Computed values

When a Cu<sub>i</sub> center in alpha-potassium hydrogen difluoride (I4/mcm, tetragonal) is calculated with r2SCAN with HSE06 band edges, the ZPL of the conduction-band-to-defect transition (initial charge state +2) is 5.92 eV, the reorganization energy for electron capture by the q = +2 defect is 2.42 eV, the average phonon energy ⟨ħω⟩ for electron trapping at a defect of charge +2 is 105 meV, the classical NMP barrier (e⁻ capture, initial charge state +2) is 1.27 eV, the emission peak energy for radiative electron capture in charge state +2 is 3.51 eV and the emission FWHM at room temperature for electron capture in charge state +2 is 1.21 eV.
We ran r2SCAN with HSE06 band edges on a Cr<sub>Zr</sub> center in PZT 25/75 (Pb<sub>4</sub>ZrTi<sub>3</sub>O<sub>12</sub>) (I4mm, tetragonal) and found that its ZPL of the conduction-band-to-defect transition (initial charge state 0) is 2.14 eV, its reorganization energy for electron capture by the q = 0 defect is 1.08 eV, its average phonon energy ⟨ħω⟩ for electron trapping at a defect of charge 0 is 72 meV, its classical NMP barrier (e⁻ capture, initial charge state 0) is 0.26 eV, its emission peak energy for radiative electron capture in charge state 0 is 1.06 eV and its emission FWHM at room temperature for electron capture in charge state 0 is 0.70 eV.
We ran r2SCAN with HSE06 band edges on an Y<sub>Ba</sub> center in Ba2 Ca1 F6 (Immm, orthorhombic) and found that its ZPL for capture of a valence-band hole (initial charge state 0) is 7.83 eV, its reorganization energy for hole capture by the q = 0 defect is 2.40 eV, its PL peak position for radiative hole capture by the 0 charge state is 5.43 eV and its emission FWHM at room temperature for hole capture in charge state 0 is 0.86 eV.
We ran r2SCAN with HSE06 band edges on a Zn<sub>i</sub> center in Mg4 O5 Zn1 (C2/m, monoclinic) (remark: further charges may be stable) and found that its ZPL for capture of a valence-band hole (initial charge state +1) is 3.84 eV, its reorganization energy for hole capture by the q = +1 defect is 1.23 eV, its average phonon energy for hole capture in charge state +1 is 71 meV, its lower limit of the Huang-Rhys parameter for hole capture at q = +1 is 17.2, its classical NMP hole-capture barrier (initial charge state +1) is 1.39 eV and its PL peak position for radiative hole capture by the +1 charge state is 2.61 eV.
We ran r2SCAN with HSE06 band edges on Co on Hf's site in Er2HfS5 (Pnma) and found that its ZPL of the conduction-band-to-defect transition (initial charge state 0) is 1.25 eV, its reorganization energy for electron capture by the q = 0 defect is 0.36 eV, its average phonon energy ⟨ħω⟩ for electron trapping at a defect of charge 0 is 24 meV, its lower-bound estimate of the Huang–Rhys parameter S for electron trapping in charge state 0 is 14.6, its classical NMP barrier (e⁻ capture, initial charge state 0) is 0.55 eV and its emission peak energy for radiative electron capture in charge state 0 is 0.89 eV.
We ran r2SCAN with HSE06 band edges on a Te<sub>Zn</sub> center in Mo1 O7 Te1 Zn2 (P2<sub>1</sub>, monoclinic) (Wyck. 2a, frac. coords. 0.02 0 0.26) (remark: further charges may be stable) and found that its ZPL for capture of a valence-band hole (initial charge state 0) is 2.57 eV, its reorganization energy for hole capture by the q = 0 defect is 0.98 eV, its average phonon energy for hole capture in charge state 0 is 46 meV, its classical NMP hole-capture barrier (initial charge state 0) is 0.65 eV, its PL peak position for radiative hole capture by the 0 charge state is 1.59 eV and its emission FWHM at room temperature for hole capture in charge state 0 is 0.59 eV.
We ran r2SCAN with HSE06 band edges on a Ge<sub>Mg</sub> center in chalcopyrite magnesium germanium phosphide and found that its ZPL of the conduction-band-to-defect transition (initial charge state +2) is 1.08 eV, its reorganization energy for electron capture by the q = +2 defect is 0.28 eV, its average phonon energy ⟨ħω⟩ for electron trapping at a defect of charge +2 is 28 meV, its lower-bound estimate of the Huang–Rhys parameter S for electron trapping in charge state +2 is 10.0, its classical NMP barrier (e⁻ capture, initial charge state +2) is 0.58 eV and its emission peak energy for radiative electron capture in charge state +2 is 0.80 eV.
We ran HSE06 on a V<sub>P</sub> center in Al3 In1 P4 (P-43m, cubic) and found that its ZPL for capture of a valence-band hole (initial charge state 0) is 1.70 eV, its reorganization energy for hole capture by the q = 0 defect is 0.43 eV, its average phonon energy for hole capture in charge state 0 is 27 meV, its lower limit of the Huang-Rhys parameter for hole capture at q = 0 is 15.8, its classical NMP hole-capture barrier (initial charge state 0) is 0.92 eV and its PL peak position for radiative hole capture by the 0 charge state is 1.27 eV.
When Si on Zn's site in ZnSiAsP (I212121) is calculated with r2SCAN with HSE06 band edges, the ZPL for capture of a valence-band hole (initial charge state +1) is 1.16 eV, the reorganization energy for hole capture by the q = +1 defect is 0.30 eV, the average phonon energy for hole capture in charge state +1 is 35 meV, the lower limit of the Huang-Rhys parameter for hole capture at q = +1 is 8.4, the classical NMP hole-capture barrier (initial charge state +1) is 0.62 eV and the PL peak position for radiative hole capture by the +1 charge state is 0.86 eV.
We ran r2SCAN with HSE06 band edges on a F<sub>O</sub> center in Ca1 Ge1 O5 Zr1 (P-1, triclinic) (Wyckoff position 2i (0.28, 0.37, 0.6)) and found that its ZPL for capture of a valence-band hole (initial charge state -1) is 3.38 eV, its reorganization energy for hole capture by the q = -1 defect is 1.61 eV, its average phonon energy for hole capture in charge state -1 is 52 meV, its lower limit of the Huang-Rhys parameter for hole capture at q = -1 is 30.7, its classical NMP hole-capture barrier (initial charge state -1) is 0.49 eV and its PL peak position for radiative hole capture by the -1 charge state is 1.78 eV.
When a Mo<sub>i</sub> center in zinc telluride (ZnTe) is calculated with DD-RSH-CAM, the ZPL for capture of a valence-band hole (initial charge state 0) is 1.72 eV, the reorganization energy for hole capture by the q = 0 defect is 0.22 eV, the average phonon energy for hole capture in charge state 0 is 19 meV, the lower limit of the Huang-Rhys parameter for hole capture at q = 0 is 11.6, the classical NMP hole-capture barrier (initial charge state 0) is 2.53 eV and the PL peak position for radiative hole capture by the 0 charge state is 1.50 eV.
When Zr on Y's site in YOF (Pnma) is calculated with r2SCAN with HSE06 band edges (remark: further charges may be stable), the ZPL for capture of a valence-band hole (initial charge state 0) is 5.32 eV, the reorganization energy for hole capture by the q = 0 defect is 1.25 eV, the average phonon energy for hole capture in charge state 0 is 65 meV, the lower limit of the Huang-Rhys parameter for hole capture at q = 0 is 19.2, the classical NMP hole-capture barrier (initial charge state 0) is 3.31 eV and the PL peak position for radiative hole capture by the 0 charge state is 4.07 eV.
When Be on B's site in Sr2Sc2(B2O5)(BO3)2 (P-1) (site 2i at 0.15 0.84 0.9) is calculated with r2SCAN with HSE06 band edges (remark: further charges may be stable), the ZPL of the conduction-band-to-defect transition (initial charge state 0) is 5.22 eV, the reorganization energy for electron capture by the q = 0 defect is 1.42 eV, the average phonon energy ⟨ħω⟩ for electron trapping at a defect of charge 0 is 72 meV, the lower-bound estimate of the Huang–Rhys parameter S for electron trapping in charge state 0 is 19.6, the classical NMP barrier (e⁻ capture, initial charge state 0) is 2.54 eV and the emission peak energy for radiative electron capture in charge state 0 is 3.80 eV.
We ran r2SCAN+rVV10 with HSE06 band edges on Zr vacancy in Cs2Ac2ZrSe6 (C2/m) (remark: further charges may be stable) and found that its ZPL for capture of a valence-band hole (initial charge state -1) is 1.71 eV and its reorganization energy for hole capture by the q = -1 defect is 1.36 eV.
We ran r2SCAN with HSE06 band edges on a Ca<sub>Hf</sub> center in Ca6 Hf1 O8 (Fm-3m, cubic) (remark: further charges may be stable) and found that its ZPL of the conduction-band-to-defect transition (initial charge state -1) is 3.88 eV, its reorganization energy for electron capture by the q = -1 defect is 0.89 eV, its average phonon energy ⟨ħω⟩ for electron trapping at a defect of charge -1 is 51 meV, its lower-bound estimate of the Huang–Rhys parameter S for electron trapping in charge state -1 is 17.4, its classical NMP barrier (e⁻ capture, initial charge state -1) is 2.51 eV and its emission peak energy for radiative electron capture in charge state -1 is 2.99 eV.
When a Cl<sub>O</sub> center in BTO (BaTiO<sub>3</sub>) (Amm2, orthorhombic) (crystallographic site 4e, x/a = 0.5, y/b = 0.24, z/c = 0.27) is calculated with DD-RSH-CAM (remark: further charges may be stable; By its imaginary polar vibration the perfect crystal would distort at 0 K, and these numbers are for the undistorted form), the ZPL for capture of a valence-band hole (initial charge state 0) is 3.50 eV, the reorganization energy for hole capture by the q = 0 defect is 1.24 eV, the average phonon energy for hole capture in charge state 0 is 82 meV and the lower limit of the Huang-Rhys parameter for hole capture at q = 0 is 15.1.
We ran r2SCAN with HSE06 band edges on a Se<sub>O</sub> center in polar orthorhombic hafnia (Pca2<sub>1</sub>, orthorhombic) (Wyck. 4a, frac. coords. 0.13 0.43 0.36) (remark: further charges may be stable) and found that its ZPL of the conduction-band-to-defect transition (initial charge state +2) is 4.01 eV, its reorganization energy for electron capture by the q = +2 defect is 2.51 eV, its average phonon energy ⟨ħω⟩ for electron trapping at a defect of charge +2 is 48 meV, its lower-bound estimate of the Huang–Rhys parameter S for electron trapping in charge state +2 is 52.0, its classical NMP barrier (e⁻ capture, initial charge state +2) is 0.23 eV and its emission peak energy for radiative electron capture in charge state +2 is 1.51 eV.
When Cr on Cu's site in chalcopyrite CuAlSe2 (I-42d) is calculated with r2SCAN with HSE06 band edges, the ZPL of the conduction-band-to-defect transition (initial charge state +1) is 1.39 eV, the reorganization energy for electron capture by the q = +1 defect is 0.17 eV, the average phonon energy ⟨ħω⟩ for electron trapping at a defect of charge +1 is 29 meV, the lower-bound estimate of the Huang–Rhys parameter S for electron trapping in charge state +1 is 5.9, the classical NMP barrier (e⁻ capture, initial charge state +1) is 2.12 eV and the emission peak energy for radiative electron capture in charge state +1 is 1.21 eV.
We ran r2SCAN with HSE06 band edges on a N<sub>O</sub> center in lanthanum zirconate (La<sub>2</sub>Zr<sub>2</sub>O<sub>7</sub>) (Fd-3m, cubic) (Wyck. 48f, x/a = 0.42, y/b = 0.12, z/c = 0.12) and found that its ZPL of the conduction-band-to-defect transition (initial charge state 0) is 3.61 eV, its reorganization energy for electron capture by the q = 0 defect is 1.21 eV, its average phonon energy ⟨ħω⟩ for electron trapping at a defect of charge 0 is 51 meV, its lower-bound estimate of the Huang–Rhys parameter S for electron trapping in charge state 0 is 23.9 and its emission peak energy for radiative electron capture in charge state 0 is 2.40 eV.
When a F<sub>O</sub> center in Ba2 Ge2 O7 Zn1 (P-42<sub>1</sub>m, tetragonal) (Wyck. 8f, x/a = 0.08, y/b = 0.18, z/c = 0.81) is calculated with r2SCAN with HSE06 band edges, the ZPL for capture of a valence-band hole (initial charge state -1) is 3.10 eV, the reorganization energy for hole capture by the q = -1 defect is 1.25 eV, the average phonon energy for hole capture in charge state -1 is 47 meV, the lower limit of the Huang-Rhys parameter for hole capture at q = -1 is 26.7, the classical NMP hole-capture barrier (initial charge state -1) is 0.68 eV and the PL peak position for radiative hole capture by the -1 charge state is 1.85 eV.
When a Nb<sub>Hf</sub> center in Ba2 Hf1 O4 (I4/mmm, tetragonal) is calculated with r2SCAN with HSE06 band edges, the ZPL for capture of a valence-band hole (initial charge state 0) is 3.82 eV, the reorganization energy for hole capture by the q = 0 defect is 0.97 eV, the average phonon energy for hole capture in charge state 0 is 82 meV, the lower limit of the Huang-Rhys parameter for hole capture at q = 0 is 11.9 and the PL peak position for radiative hole capture by the 0 charge state is 2.85 eV.
When N vacancy in Ti3O3N2 (Cmcm) is calculated with r2SCAN with HSE06 band edges (remark: further charges may be stable), the ZPL for capture of a valence-band hole (initial charge state +1) is 1.92 eV, the reorganization energy for hole capture by the q = +1 defect is 0.62 eV, the average phonon energy for hole capture in charge state +1 is 65 meV, the lower limit of the Huang-Rhys parameter for hole capture at q = +1 is 9.5, the classical NMP hole-capture barrier (initial charge state +1) is 0.68 eV and the PL peak position for radiative hole capture by the +1 charge state is 1.30 eV.
When a Li<sub>Mg</sub> center in Mg1 O2 Zn1 (Pmc2<sub>1</sub>, orthorhombic) is calculated with HSE06 (remark: further charges may be stable), the ZPL of the conduction-band-to-defect transition (initial charge state 0) is 3.10 eV, the average phonon energy ⟨ħω⟩ for electron trapping at a defect of charge 0 is 53 meV and the emission peak energy for radiative electron capture in charge state 0 is 2.15 eV.
We ran r2SCAN+rVV10 with HSE06 band edges on a Sn<sub>As</sub> center in As4 Si2 Sr3 (C2/c, monoclinic) (Wyck. 8f, x/a = 0.25, y/b = 0.2, z/c = 0.28) and found that its ZPL for capture of a valence-band hole (initial charge state -1) is 0.91 eV, its reorganization energy for hole capture by the q = -1 defect is 0.21 eV, its average phonon energy for hole capture in charge state -1 is 27 meV, its lower limit of the Huang-Rhys parameter for hole capture at q = -1 is 7.6, its classical NMP hole-capture barrier (initial charge state -1) is 0.60 eV and its PL peak position for radiative hole capture by the -1 charge state is 0.70 eV.
We ran r2SCAN with HSE06 band edges on a V<sub>Rh</sub> center in Bi1 Rh1 Se1 (P2<sub>1</sub>3, cubic) (remark: further charges may be stable) and found that its ZPL of the conduction-band-to-defect transition (initial charge state 0) is 0.37 eV, its reorganization energy for electron capture by the q = 0 defect is 0.04 eV, its emission peak energy for radiative electron capture in charge state 0 is 0.33 eV and its emission FWHM at room temperature for electron capture in charge state 0 is 0.11 eV.
We ran r2SCAN with HSE06 band edges on a N<sub>O</sub> center in dolomite-type MgSn(BO<sub>3</sub>)<sub>2</sub> and found that its ZPL for capture of a valence-band hole (initial charge state -1) is 3.32 eV, its reorganization energy for hole capture by the q = -1 defect is 1.14 eV, its average phonon energy for hole capture in charge state -1 is 98 meV, its lower limit of the Huang-Rhys parameter for hole capture at q = -1 is 11.6, its classical NMP hole-capture barrier (initial charge state -1) is 1.04 eV and its PL peak position for radiative hole capture by the -1 charge state is 2.18 eV.
When a F<sub>O</sub> center in In2 Mo1 O6 (P4<sub>2</sub>/mnm, tetragonal) (Wyckoff 4f, x = 0.28, y = 0.28, z = 0) is calculated with r2SCAN with HSE06 band edges (remark: further charges may be stable; Its formation energy is below zero at every Fermi level, so either the crystal takes up this defect in bulk, or a competing phase that would limit it isn't listed), the ZPL for capture of a valence-band hole (initial charge state 0) is 2.16 eV, the reorganization energy for hole capture by the q = 0 defect is 0.61 eV, the average phonon energy for hole capture in charge state 0 is 80 meV, the lower limit of the Huang-Rhys parameter for hole capture at q = 0 is 7.6, the classical NMP hole-capture barrier (initial charge state 0) is 0.99 eV and the PL peak position for radiative hole capture by the 0 charge state is 1.55 eV.
When Se vacancy in Cd4SeS3 (Pmn21) is calculated with r2SCAN+rVV10 with HSE06 band edges (remark: further charges may be stable), the ZPL of the conduction-band-to-defect transition (initial charge state +1) is 1.40 eV, the average phonon energy ⟨ħω⟩ for electron trapping at a defect of charge +1 is 11 meV and the classical NMP barrier (e⁻ capture, initial charge state +1) is 0.01 eV.
We ran r2SCAN+rVV10 with HSE06 band edges on Hf vacancy in 1T-HfS2 (P-3m1) and found that its ZPL for capture of a valence-band hole (initial charge state -4) is 1.03 eV and its emission FWHM at room temperature for hole capture in charge state -4 is 0.28 eV.
We ran r2SCAN with HSE06 band edges on a V<sub>O</sub> center in Ba1 Ca1 Ga4 O8 (Imm2, orthorhombic) (Wyckoff 4d, x = 0, y = 0.33, z = 0.08) (remark: further charges may be stable) and found that its ZPL of the conduction-band-to-defect transition (initial charge state +1) is 2.82 eV, its reorganization energy for electron capture by the q = +1 defect is 1.39 eV, its average phonon energy ⟨ħω⟩ for electron trapping at a defect of charge +1 is 47 meV, its lower-bound estimate of the Huang–Rhys parameter S for electron trapping in charge state +1 is 29.8, its classical NMP barrier (e⁻ capture, initial charge state +1) is 0.37 eV and its emission peak energy for radiative electron capture in charge state +1 is 1.43 eV.
We ran r2SCAN+rVV10 with HSE06 band edges on a Tm<sub>Cs</sub> center in Cs1 Se3 Tm1 Zn1 (Cmcm, orthorhombic) (remark: further charges may be stable) and found that its ZPL for capture of a valence-band hole (initial charge state -1) is 1.92 eV, its reorganization energy for hole capture by the q = -1 defect is 1.13 eV, its PL peak position for radiative hole capture by the -1 charge state is 0.79 eV and its emission FWHM at room temperature for hole capture in charge state -1 is 0.57 eV.
When a V<sub>Pd</sub> center in Ba1 O8 Pd1 S2 (C2/m, monoclinic) is calculated with r2SCAN with HSE06 band edges (remark: further charges may be stable), the ZPL of the conduction-band-to-defect transition (initial charge state -1) is 0.62 eV, the reorganization energy for electron capture by the q = -1 defect is 0.61 eV, the average phonon energy ⟨ħω⟩ for electron trapping at a defect of charge -1 is 98 meV and the classical NMP barrier (e⁻ capture, initial charge state -1) is 0.00 eV.